DFT results

formula	space group	system	theory	remark	result
Ac4TiO4Se4	No. 12	-	DFT (r2SCAN)	-	density of states effective mass for electrons 3.9 mₑ; conduction-band effective DOS at 300 K 1.9e+20 cm⁻³; energy offset of the second conduction band from the first 1.17 eV; hole effective mass mh* 1.7 mₑ; density of states effective mass of holes 3.8 mₑ; 300 K effective density of valence-band states NV 1.9e+20 cm⁻³
RaCaCl4	P2/c	-	r2SCAN+rVV10	-	occupation n_3p per Cl atom 5.8; VBM-referenced center of mass of the occupied Cl 3p partial DOS -1.06 eV
Mo2AlGe3	No. 1	-	DFT (r2SCAN)	-	plasma frequency 2.16 eV; rms electron group velocity at EF 3.09 ×10⁵ m/s; resistivity–mean free path product (ρλ) 35.5 ×10⁻¹⁶ Ω m²; minimum plasma energy ħω_p 2.01 eV; ħω_p (max) 2.36 eV; ρλ along the most favorable axis 29.9 ×10⁻¹⁶ Ω m²
HgMnBr5	No. 2	-	r2SCAN+U+rVV10 shifted to the HSE06 gap	-	index of refraction at 589 nm along a principal axis tilted 15° from a 1.96; refractive index (589 nm, 8° from c) 2.01; n(589 nm, E nearly ⊥ ac) 2.43
Mg6GeO8	No. 225	Mg_i, growth conditions giving the lowest defect formation energy	r2SCAN with HSE06 band edges	further charges may be stable	formation energy (charge +2, Fermi level at VBM) -6.16 eV
delta-Ni2Al3	P-3m1	-	r2SCAN+DMFT at 600 K with a fixed double counting, paramagnetic	-	charge gap of the paramagnetic DMFT solution 0.0 eV; m*/m_band (DMFT) 1.09; DMFT Sommerfeld coefficient Cel/T per formula unit 3.1 mJ/(mol K²); largest instantaneous local magnetic moment along one axis from DMFT 0.91 Bohr magnetons; max. long-lived local moment mz (DMFT, PM phase) 0.03 Bohr magnetons
Nb3V3Ir2	No. 155	-	hybrid DFT (HSE06)	-	volume per atom 15 A^3/atom
Au2SbTe	No. 166	(11-20) slab, film thickness 4.0 Å	DFT (r2SCAN)	doubtful	D(E) averaged from about 0.2 eV below to about 0.2 eV above EF 0.376 states/eV per atom
CaPd6Sn6	No. 71	-	DFT (r2SCAN)	-	density of states at the Fermi level with spin-orbit coupling 0.43 per eV per atom
In5P3S3	No. 25	-	r2SCAN+rVV10	-	occupation n_5s per In atom 1.0; VBM-referenced center of mass of the occupied In 5s partial DOS -6.19 eV; occupation n_5p per In atom 1.6; occupation n_3p per P atom 3.9; VBM-referenced center of mass of the occupied P 3p partial DOS -2.66 eV; occupation n_3p per S atom 4.6
Rb2TeO2F4	No. 12	(110) slab, film thickness 10.4 Å	GW (G₀W₀@r2SCAN)	doubtful	computed direct gap Eg,dir 7.453 eV
alpha-CrF4	P42/mnm	-	r2SCAN+U+rVV10	-	largest local spin moment inside an integration sphere 1.55 Bohr magnetons; E(best non-AM order) − E(best AM order) -14 meV per magnetic atom